Task: estimate the PBE result for Dy$_{2}$SF$_{4}$ in #71.
Answer: conventional cell volume 233.5 Å³, number of formula units Z 2 and volume per atom 16.68 Å³

Q: What does r2SCAN give for Lu$_{2}$LiSe$_{3}$ in #71?
A: The conventional cell volume is 261.7 Å³ and the number of formula units Z is 2.

Q: What does r2SCAN+rVV10 give for Ni$_{3}$Fe$_{3}$Sb$_{4}$ in #6?
A: The conventional cell volume is 1311 Å³ and the number of formula units Z is 8.

Task: estimate the r2SCAN result for Y$_{10}$Ge$_{3}$Bi$_{3}$ in #189.
Answer: conventional cell volume 434.4 Å³, number of atoms in the cell 16 and volume per atom 27.15 Å³

Q: What does PBEsol give for Hf3CrN4 in C2/m?
A: The conventional cell volume (Z = 2) is 171.6 Å³.

Q: What does r2SCAN give for Cd$_{2}$Mg$_{2}$KAs$_{3}$ in #166?
A: The conventional cell volume (hexagonal axes, 24 atoms) is 615.4 Å³.

Task: estimate the HSE06 result for RhKSe$_{2}$ in #166.
Answer: conventional cell volume (hexagonal axes, Z = 3) 272.9 Å³

Task: estimate the PBE result for β1-Ni$_{3}$Si.
Answer: conventional cell volume 43.11 Å³, number of atoms in the cell 4 and volume per atom 10.78 Å³

Q: What does MACE-MPA-0 (machine-learned potential) give for InAlP2 in Cm?
A: The conventional cell volume is 376.9 Å³ and the number of formula units Z is 4.

Task: estimate the rev-vdW-DF2 result for GaCr$_{2}$C in #194.
Answer: conventional cell volume (Z = 2) 88.32 Å³ and volume per atom 11.04 Å³

Q: What does PBEsol give for Ir$_{2}$Zr in #65?
A: The conventional cell volume (Z = 4) is 190.8 Å³.

Task: estimate the r2SCAN result for HgNaCsF$_{6}$ in #149.
Answer: conventional cell volume (Z = 1) 189.0 Å³ and volume per atom 21.00 Å³

Q: What does r2SCAN give for Zn$_{8}$Co$_{4}$Ca in #139?
A: The conventional cell volume (Z = 2) is 366.9 Å³ and the volume per atom is 14.11 Å³.

Q: What does r2SCAN+D3(BJ)-ATM+SOC give for AgAu in #166?
A: The conventional cell volume (hexagonal axes, 6 atoms) is 102.5 Å³ and the volume per atom is 17.08 Å³.

Task: estimate the PBEsol result for MoNbCN in R3m.
Answer: conventional cell volume (hexagonal axes) 126.6 Å³, number of atoms in the cell 12 and volume per atom 10.55 Å³

Q: What does r2SCAN+U give for MoNaF$_{6}$ in #12?
A: The conventional cell volume (Z = 2) is 265.6 Å³ and the volume per atom is 16.60 Å³.

Task: estimate the PBE+D3(BJ) result for WSSe in #187.
Answer: conventional cell volume (Z = 2) 111.3 Å³

Q: What does r2SCAN give for Zr4Nb3Pb in Im-3m?
A: The conventional cell volume (16 atoms) is 338.9 Å³.

Q: What does r2SCAN give for AuK$_{3}$Cs$_{2}$O$_{2}$Te in #115?
A: The conventional cell volume is 305.3 Å³ and the number of formula units Z is 1.

Q: What does r2SCANh give for CuSbSe in #62?
A: The conventional cell volume (Z = 4) is 297.2 Å³ and the volume per atom is 24.77 Å³.

Task: estimate the r2SCAN result for ThCs$_{2}$Se$_{3}$ in #63.
Answer: conventional cell volume (Z = 4) 1049 Å³ and volume per atom 43.69 Å³

Q: What does r2SCAN give for V$_{2}$Ta$_{4}$Si$_{5}$ in #72?
A: The conventional cell volume (Z = 4) is 634.5 Å³ and the volume per atom is 14.42 Å³.

Q: What does r2SCAN+rVV10 give for Mn2OSe in I-42d?
A: The conventional cell volume (Z = 4) is 275.8 Å³ and the volume per atom is 17.24 Å³.

Q: What does r2SCANh give for Mg16InGa7P8N32 in Cm?
A: The conventional cell volume is 1409 Å³ and the number of atoms in the cell is 128.